Computed values

Compound	Symmetry	Method	Volume [Å³/atom]
Fe2Rh5Sn	No. 55	r²SCAN	14.3